| Compound | Space group | Method | Distance between the nearest copper and indium atoms [Å] | Distance between the nearest calcium and indium atoms [Å] |
|---|---|---|---|---|
| orthorhombic CaCu₂In₃ | Cmcm, No. 63 | DFT-r2SCAN | 2.60 | 3.39 |